First-principles data

crystal & case & theory & remark & result \\
\hline
amorphous Si4O5N2 & Sn on Si's site & HSE & this method failed its lab check in oxides; a learned potential made the glass; HSE06 spreads holes too much in silica & standard deviation over sites of the transition level above valence band (0/-1) 0.84 eV; standard deviation over sites of the transition level above valence band (-1/-2) 0.57 eV; standard deviation over sites of the transition level above valence band (0/-2) 0.61 eV \\
amorphous Zr$_{33.33}$O$_{66.67}$ & Pd at the Zr position & HSE & this method failed its lab check; a learned potential made the glass & standard deviation over sites of the transition level above valence band (+1/0) 0.41 eV; standard deviation over sites of the transition level above valence band (0/-1) 0.62 eV; standard deviation over sites of the transition level above valence band (-1/-2) 0.54 eV; standard deviation over sites of the transition level above valence band (-2/-3) 0.22 eV; standard deviation over sites of the transition level above valence band (-3/-4) 0.46 eV; standard deviation over sites of the transition level above valence band (+1/-1) 0.15 eV \\
amorphous Si$_{42.86}$N$_{57.14}$ & F at the N position & HSE & this method failed its lab check in oxides; a learned potential made the glass; the carrier often lies away from the defect & standard deviation over sites of the transition level above valence band (+2/+1) 0.71 eV; standard deviation over sites of the transition level above valence band (+1/0) 0.42 eV; standard deviation over sites of the transition level above valence band (0/-1) 0.59 eV \\
amorphous HfSiO4 & interstitial Cu & HSE & this method failed its lab check; a learned potential made the glass; the carrier often lies away from the defect & standard deviation over sites of the transition level above valence band (+3/+2) 0.12 eV \\
amorphous Si$_{33.33}$O$_{66.67}$ & C at the Si position & HSE & this method failed its lab check; a learned potential made the glass; HSE06 spreads holes too much in silica & standard deviation over sites of the transition level above valence band (+1/0) 0.16 eV; standard deviation over sites of the transition level above valence band (-1/-2) 0.67 eV; standard deviation over sites of the transition level above valence band (0/-2) 0.31 eV \\
amorphous Ti$_{33.33}$O$_{66.67}$ & F at the O position & HSE & this method failed its lab check; a learned potential made the glass & standard deviation over sites of the transition level above valence band (+1/0) 0.24 eV \\
amorphous Zr$_{18.18}$Al$_{18.18}$O$_{63.64}$ & interstitial Br & HSE & this method failed its lab check; a learned potential made the glass & standard deviation over sites of the transition level above valence band (+1/0) 0.35 eV; standard deviation over sites of the transition level above valence band (0/-1) 0.36 eV; standard deviation over sites of the transition level above valence band (+1/-1) 0.32 eV \\
amorphous Al2O3 & In on Al's site & HSE & this method failed its lab check; a learned potential made the glass; the carrier often lies away from the defect & standard deviation over sites of the transition level above valence band (+1/0) 0.28 eV \\